tetragonal P2Si2TaV in #99 was studied in PBEsol+DMFT, where its electronic heat capacity coefficient γ equals 3.942 mJ/(mol K²).
Within PBEsol+DMFT, tetragonal Al4CoRu2 in #123 is found to have an electronic heat capacity coefficient γ of 4.942 mJ/(mol K²).
trigonal AgCoRu in #156 was studied in PBEsol+DMFT, where its electronic heat capacity coefficient γ equals 23.430 mJ/(mol K²).
Within PBEsol+DMFT, orthorhombic ordered Ba0.5Ca0.5RuO3 in #31 (at 7.5 GPa) is found to have an electronic heat capacity coefficient γ of 31.265 mJ/(mol K²).
Within PBEsol+DMFT, monoclinic Co8Cr3Fe in #8 is found to have an electronic heat capacity coefficient γ of 45.53 mJ/(mol K²).
Within PBEsol+DMFT, orthorhombic In4LuNi2Y in #38 is found to have an electronic heat capacity coefficient γ of 8.376 mJ/(mol K²).
Within PBEsol+DMFT, HfNbS4 in P-3m1 is found to have an electronic heat capacity coefficient γ of 7.446 mJ/(mol K²).
Within PBEsol+DMFT, hexagonal Al3CoY3Zn2 in #189 is found to have an electronic heat capacity coefficient γ of 24.642 mJ/(mol K²).
Within PBEsol+DMFT, CoPd4In3 in P2/m is found to have an electronic heat capacity coefficient γ of 61.232 mJ/(mol K²).
orthorhombic ordered Co2VSi1.5Ge0.5 in #38 was studied in PBEsol+DMFT, where its electronic heat capacity coefficient γ equals 22.260 mJ/(mol K²).
Within PBEsol+DMFT, tetragonal InRu2Y3 in #123 is found to have an electronic heat capacity coefficient γ of 8.844 mJ/(mol K²).
Fe3Sn2 in R-3m (at 6 GPa) was studied in PBEsol+DMFT, where its electronic heat capacity coefficient γ equals 102.80 mJ/(mol K²).